DFT results

With r2SCAN+rVV10, we obtain for ZnMnTeSe in R3m (remark: without LO-TO splitting) a top optical phonon of 217 cm⁻¹.